crystal; space group; case; functional; remark; result
EuRu4P12; Im-3; 99Ru Mössbauer spectrum; DFT-r2SCAN; -; "isomer shift against Ru metal (Ru) -0.22 mm/s; quadrupole coupling (Ru) 0.67 mm/s; field gradient Vzz (Ru) 8.66 ×10²¹ V/m²; field gradient's asymmetry (Ru) 0.00"
NaCaVF6; P4_2nm, no. 102; -; r2SCAN+U; -; mean spins with what they induce (V) 2 μB
LaYPd4Ga2; P-6m2, no. 187; -; DFT-r2SCAN; -; "interband ε2 (3 eV) 9.5; interband ε2 (5 eV) 7.5"
NbMo3N; P4/nmm; -; DFT-r2SCAN; -; "logarithmic mean energy of the phonons that couple in r2SCAN 24.0 meV; London penetration depth without defects in r2SCAN 51 nm; coherence length without defects in r2SCAN 6509 nm; spread of the superconducting gap over the Fermi surface in r2SCAN 403 %; product of λ and the phonons' mean square energy in r2SCAN 300 meV²"
In2Ga2AsBi3; Pmm2; -; PET-OMat-S (machine-learned potential); -; bulk modulus 35 GPa
YMoN3; Cmcm, no. 63; -; SevenNet-l3i5 (machine-learned potential); -; "shear modulus (Hill average) 44.11 GPa; Young's modulus (Hill average) 116.2 GPa; Poisson's ratio (Hill average) 0.317; longitudinal speed of sound in a polycrystal 5.484 km/s; transverse speed of sound in a polycrystal 2.837 km/s; elastic Debye temperature 394.7 K"
Tm3Ru; Pnma, no. 62; -; DFT-r2SCAN; -; bulk modulus 70 GPa
CaCu2Ge; P6_3/mmc, no. 194; -; DFT-PBEsol; -; bulk modulus 66 GPa
CuGeAsS; R3m; -; DFT-r2SCAN; -; "mean phonon frequency 192 cm-1; Debye temperature of the mean phonon frequency 368 K; widest phonon gap 66 cm-1; zero point energy 35.6 meV/atom; isochoric specific heat at 298 K 0.377 J/(g K)"
NdZnSbO; P4/nmm, no. 129; -; DFT-r2SCAN; -; isochoric specific heat at 298 K 0.263 J/(g K)
Ruddlesden-Popper bilayer calcium ruthenate; -; -; DFT-r2SCAN; -; "nearest neighbours (Ru–O) 1.98 Å; nearest neighbours (Ca–O) 2.28 Å"
Ca2Ga3Si; Pmm2, no. 25; -; DFT-r2SCAN; -; "elastic constant (C11) 162 GPa; elastic constant (C12) 13.5 GPa; elastic constant (C13) 43.4 GPa; elastic constant (C22) 90.2 GPa; elastic constant (C23) 11.3 GPa; elastic constant (C33) 171 GPa"
CaYAgIn; F-43m, no. 216; -; DFT-r2SCAN; -; "plasma frequency 4.45 eV; rms Fermi velocity 5.86 ×10⁵ m/s; resistivity times mean free path 15.4 ×10⁻¹⁶ Ω m²"
AcNiF6; C2/m, no. 12; -; r2SCAN+U shifted to the HSE06 gap; -; "refractive index at long wavelengths 1.69; electronic permittivity 2.85; refractive index at 589 nm 1.73; birefringence at long wavelengths 0.100; birefringence at 589 nm 0.107; Abbe number 21"
Bi6ZnO7(PO4)2; C2; Zn vacancy, in the growth that favours it most; r2SCAN with HSE06 band edges; -; formation energy with Fermi level in mid gap 1.11 eV
Cu2HgSnTe4; I-4; -; r2SCAN+rVV10; -; "mean surface energy of the equilibrium shape 0.46 J/m²; share of the equilibrium shape on its main form of face 31 %; flatness of the equilibrium shape 1; elongation of the equilibrium shape 1.02; sphericity of the equilibrium shape 0.97; formation energy of a 5 nm particle -0.055 eV per atom"
SrCa2Ga2Al2; R-3m, no. 166; -; DFT-r2SCAN; -; states at the Fermi level 0.48 per eV per atom
BaYb2Se4; Pnma, no. 62; -; r2SCAN+rVV10; -; states at Fermi level with spin-orbit coupling 1.05 per eV per atom
CsAgMoS4; I-4, no. 82; -; r2SCAN+rVV10; -; bulk modulus 20 GPa
Ca2Zn4Al3Ga; C222, no. 21; -; DFT-PBEsol; -; "density of states within about 0.4 eV of the Fermi level 0.349 states/eV per atom; highest zone-centre vibration of the computed cell 299.1 cm⁻¹; energy of mixing from CaZn2Al2 and CaZn2Ga2 in the I4/mmm structure -1.203 meV/atom"
scheelite-type calcium selenate; -; substitutional lithium on the calcium site; r2SCAN with HSE06 band edges; -; "zero phonon line (electron capture at charge 0) 4.28 eV; relaxation energy (electron capture at charge 0) 1.38 eV; mean phonon energy (electron capture at charge 0) 63 meV; lower bound on the Huang Rhys factor (electron capture at charge 0) 21.9; classical barrier to nonradiative capture (electron capture at charge 0) 1.53 eV; emission peak if radiative (electron capture at charge 0) 2.90 eV"
RuO2(100)/monoclinic Ga2O3(100) interface; -; -; r2SCAN+rVV10; this method failed a lab check: work of separation; work of separation 1.04 J/m²
triiodoborane; P6_3/m, no. 176; at 8 GPa; DFT-r2SCAN; -; mean electron effective mass 0.67 m_e
Ag3RhF6; C2/m; (100) surface, ending in F over Ag; DFT-r2SCAN; -; surface energy 0.40 J/m2